First-principles data

- BiBaBSe<sub>4</sub> (C2/m, No. 12), Ba diffusion via vacancies, ion charge: 2, path: the easiest: HSE06 on a learned potential's paths migration barrier 0.82 eV
- Ga<sub>3</sub>Sc<sub>5</sub> (C2/m, No. 12), Sc diffusion via vacancies, path: the easiest: r2SCAN on a learned potential's paths migration barrier 0.78 eV
- LiTaO3, Li migration by the vacancy mechanism, rhombohedral, charge -1: DFT-r2SCAN (remark: not checked against measurements) migration barrier (one hop, over the shortest distance, 3.75 Å) 1.27 eV
- magnesium oxide, vacancy-assisted diffusion of substitutional N on O sites, -1 charge state: RPA+ on HSE06's orbitals (remark: this method missed its lab check) migration barrier (in all three dimensions) 5.37 eV
- monoclinic hafnium oxide, migration of the H interstitial, -1 charge state: DFT-HSE06 (remark: The r2SCAN search in the smaller supercell gave a path whose top lies 0.5 eV above this path's highest saddle in that same cell) migration barrier (within the (1 0 0) plane) 1.63 eV
- rutile titanium dioxide, migration of the Fe interstitial, +3 charge state, unpaired electrons: 3: DFT-HSE06 (remark: The test that the top is a first-order saddle didn't settle; If the spin changes on the way, to 5 unpaired electrons, the barrier in r2SCAN could be as low as 0.20 eV; In HSE06 the form with 5 unpaired electrons is 0.30 eV lower, and its own barrier is 0.24 eV; this method missed its lab check) migration barrier (along [0 0 1]) 0.71 eV
- ordered zinc-blende GaInAs<sub>2</sub>, vacancy-assisted diffusion of substitutional N on As sites, +1 charge state: DFT-HSE06 migration barrier (along [1 0 0]) 2.64 eV, top of the highest hop in which the guest moves 2.64 eV
- α-quartz silica, migration of the He interstitial, neutral: RPA+ on HSE06's orbitals (remark: this method missed its lab check) migration barrier (along [0 0 1]) 0.27 eV
- 4H-silicon carbide, migration of the P interstitial, +3 charge state: DFT-r2SCAN migration barrier (within the (0 0 1) plane) 1.57 eV, upper bound on the migration barrier (in all three dimensions) 2.17 eV
- bulk 2H-molybdenum disulfide, migration of the Br interstitial, -1 charge state: DFT-HSE06 (remark: r2SCAN's barrier changed by -0.31 eV from the smaller supercell to the larger, so it may not be converged in the cell's size) migration barrier (within the (0 0 1) plane) 1.16 eV
- calcium pyrotantalate (Fd-3m, No. 227), Ca diffusion via vacancies, ion charge: 2, path: the easiest: r2SCAN on a learned potential's paths migration barrier 2.12 eV
- SrTiO3, Sr migration by the vacancy mechanism, tetragonal, charge -2: RPA+ on r2SCAN's orbitals (remark: In 80 sites r2SCAN's value is 4.21 eV, so it may not be converged with the cell's size; not checked against measurements) migration barrier (one hop, over the shortest distance, 3.90 Å) 4.08 eV